Calculations on rhombohedral Fe$_7$Mn$_6$ (R$\bar{3}$m) with r²SCAN+DMFT at 600 K with a fixed double counting yield a light transmittance τ$_v$ (metal film, thickness 10 nm, DMFT) of 17 %, an E$_g$ from paramagnetic DMFT optics of 0.0 eV, a DMFT optical spectral weight below 0.5 eV relative to band theory of 56 %, a DMFT absorption coefficient at 5000 nm of 29.4 per μm, a DMFT reflectance at 5000 nm of 84 % and an α$_{sol}$ (flat surface, DMFT) of 32 %.